Computed values

Calculations on YBrCl2 (C2/m) with r2SCAN+rVV10 yield a layer thickness between outermost nuclei of 3.21 Å, a layer strain when freed of 0.0 %, a layer spacing in the crystal of 6.04 Å and a shortest contact between layers of 3.71 Å.
With r2SCAN+rVV10, we obtain for CuNi2Ba2 (R-3m) a layer thickness between outermost nuclei of 4.85 Å, a layer strain when freed of 0.5 %, a layer spacing in the crystal of 9.13 Å and a shortest contact between layers of 4.18 Å.
Calculations on V2MgBr6 (C2/m) with r2SCAN+U+rVV10 yield a layer thickness between outermost nuclei of 3.01 Å, a layer strain when freed of 0.0 %, a layer spacing in the crystal of 6.23 Å and a shortest contact between layers of 3.88 Å.
With r2SCAN+U+rVV10, we obtain for Cd2MnBr6 (P-31m) a layer thickness between outermost nuclei of 3.11 Å, a layer strain when freed of 0.0 %, a layer spacing in the crystal of 6.27 Å and a shortest contact between layers of 3.87 Å.
Calculations on KHgCoCl6 (C2) with r2SCAN+U+rVV10 yield a layer thickness between outermost nuclei of 5.38 Å, a layer spacing in the crystal of 7.87 Å and a shortest contact between layers of 3.28 Å.
With r2SCAN+rVV10, we obtain for Co2TaSe3 (P21/m) a layer thickness between outermost nuclei of 3.55 Å, a layer strain when freed of 0.0 %, a layer spacing in the crystal of 6.21 Å and a shortest contact between layers of 3.65 Å.
Calculations on C12H14AgN3O3S (Pc) with r2SCAN+rVV10 yield a layer thickness between outermost nuclei of 8.41 Å, a layer spacing in the crystal of 7.37 Å and a shortest contact between layers of 1.94 Å.
Calculations on CaC2S2O6F6 (R-3) with r2SCAN+rVV10 yield a layer thickness between outermost nuclei of 8.07 Å, a layer strain when freed of 0.0 %, a layer spacing in the crystal of 10.39 Å and a shortest contact between layers of 2.95 Å.